First-principles data

Task: estimate the r²SCAN result for Y₂Sc₂CSb₂ [I4/mmm].
Answer: states at the Fermi level per eV per atom of its element (Y 4d) 1.06, states at the Fermi level per eV per atom of its element (Sc 3d) 0.67, states at the Fermi level per eV per atom of its element (C 2p) 0.082, states at the Fermi level per eV per atom of its element (Sb 5s) 0.005 and states at the Fermi level per eV per atom of its element (Sb 5p) 0.076

Task: estimate the HSE06 with spin–orbit coupling result for holes in Li₈SiO₆ (octalithium silicate) [P6₃cm] (remark: The holes are so heavy that they may hop rather than move in bands, which the calculation assumes).
Answer: Seebeck coefficient at 300 K (doping 1e+18 per cm³) 784 μV/K, Seebeck coefficient at 300 K (doping 1e+19 per cm³) 586 μV/K, Seebeck coefficient at 300 K (doping 1e+20 per cm³) 388 μV/K and Seebeck coefficient at 300 K (doping 1e+21 per cm³) 198 μV/K

Q: What does r2SCAN+rVV10 give for C₄H₂F₂N₂O₃ [P2₁2₁2₁]?
A: The bulk modulus is 16 GPa.

Task: estimate the r2SCAN shifted to the HSE06 gap result for TlBi2PuO8 [C2/m].
Answer: refractive index at long wavelengths 2.69, electronic permittivity 7.21, refractive index at 589 nm 2.30, birefringence at long wavelengths 0.448, birefringence at 589 nm 0.677 and onset of direct absorption at 1 per μm 1.34 eV

Task: estimate the HSE06 result for TaMoW₂ [Fm3̄m] (remark: without LO-TO splitting).
Answer: highest zone-center phonon frequency 230 cm⁻¹

Q: What does r²SCAN give for β-ZrSi [Cmcm]?
A: The mean on site force constant (Zr) is 198 N/m and the mean on site force constant (Si) is 181 N/m.

Q: What does r²SCAN give for BaMnRuP2 [I-4m2]?
A: The elastic constant (C11) is 163 GPa, the elastic constant (C12) is 53.1 GPa, the elastic constant (C13) is 53.3 GPa, the elastic constant (C33) is 118 GPa, the elastic constant (C44) is 41.8 GPa and the elastic constant (C66) is 71.3 GPa.

Q: What does PET-OMAD-S (machine-learned potential) give for Sc₂RuIn [P4/mmm] (at 1.5 GPa) (remark: without LO-TO splitting)?
A: The highest zone-center phonon frequency is 299 cm⁻¹.

Task: estimate the r²SCAN result for Cu₂As(001) surface [P4/nmm] (Cu termination above As).
Answer: outer atoms move out from slab middle (Cu) -0.08 Å

Task: estimate the r2SCAN+rVV10 result for RbSbSiS₄ [P2₁/m].
Answer: energy above hull 23 meV/atom, cohesive energy 3.82 eV/atom, density 3.25 g/cm³ and formation energy with spin-orbit coupling -0.849 eV/atom

Task: estimate the HSE06 result for the Mgᵢ defect in non-crystalline O₆₆.₆₇Zr₃₃.₃₃ (remark: this method failed its lab check; a learned potential made the glass; the carrier often lies away from the defect).
Answer: standard deviation over sites of the transition level above valence band (+2/+1) 0.20 eV and standard deviation over sites of the transition level above valence band (+1/0) 0.17 eV

Q: What does r²SCAN give for SrAgSn [P-6m2]?
A: The nearest neighbours (Ag–Sn) is 2.84 Å and the nearest neighbours (Sr–Ag) is 3.46 Å.

Q: What does r²SCAN give for TaRhPd [Cmcm]?
A: The elastic constant (C11) is 250 GPa, the elastic constant (C12) is 233 GPa, the elastic constant (C13) is 226 GPa, the elastic constant (C22) is 357 GPa, the elastic constant (C23) is 146 GPa and the elastic constant (C33) is 361 GPa.

Q: What does HSE06 give for Co substituting for Ru (site 4 of 7) in Ru7Ir5 [P3m1] (14.3% Co)?
A: The density of states within about 0.4 eV of the Fermi level is 0.662 states/eV per atom, the spin polarisation near the Fermi level is 2.54 %, the net spin moment of the cell is 2.154 μB and the largest spin moment on one atom is 2.352 μB.

Q: What does PET-OMat-S (machine-learned potential) give for LuCoIrGe₂ [I4̄m2] (on the lattice of LaCoIrGe2)?
A: The lowest optical phonon at the zone centre (negative if imaginary) is 56.67 cm⁻¹.

Q: What does PBE0 give for Ba₃CaO₄ [Amm2]?
A: The net magnetic moment is 0.00 μB per atom.

Q: What does r2SCAN+rVV10 give for Cs₂KCd₂Br₇ [I4/mmm]?
A: The mean Bader basin volume (Cs) is 39.6 Å³, the mean Bader basin volume (K) is 24.9 Å³, the mean Bader basin volume (Cd) is 16.5 Å³ and the mean Bader basin volume (Br) is 39.2 Å³.

Q: What does r²SCAN give for Cs₃AuSn₄ [Pmmn]?
A: The mean Bader charge (Cs) is 0.74 e, the mean Bader charge (Au) is -0.85 e and the mean Bader charge (Sn) is -0.34 e.

Q: What does r2SCAN+U give for MgFeCrO₄ [P4₁22]?
A: The computed least direct gap is 2.02 eV.

Task: estimate the r2SCAN+rVV10 result for Bi₃S₄Cl [C2/m].
Answer: electron density of states mass 0.18 m_e, effective density of conduction states at 300 K 1.9e+18 per cm³, distance to the next conduction band 0.78 eV, hole mass 0.38 m_e, hole density of states mass 0.50 m_e and effective density of valence states at 300 K 8.8e+18 per cm³

Q: What does phonons alone in r2SCAN, at 300 K give for La3Se4 [I-43d]?
A: The mean free path of electrons at 300 K is 0.9 nm and the phonon-limited resistivity at 300 K is 355.24 μΩ cm.
In the lab, it shows a resistivity of 360 μΩ cm (cubic, 300 K).

Task: estimate the r²SCAN result for HfTaP [Pnma].
Answer: elastic constant (C11) 331 GPa, elastic constant (C12) 167 GPa, elastic constant (C13) 88.5 GPa, elastic constant (C22) 302 GPa, elastic constant (C23) 136 GPa and elastic constant (C33) 350 GPa

Q: What does r²SCAN give for V₃Ru [Cmcm]?
A: The width of hyperbolic range is 0.00 eV and the mean interband ε2 from 800 to 2500 nm is 58.

Q: What does r2SCAN+rVV10 give for Cs₃As₂Br₉ (cesium arsenic bromide) [P3̄m1]?
A: The energy above hull is 0.0 meV/atom, the cohesive energy is 2.80 eV/atom and the density is 4.46 g/cm³.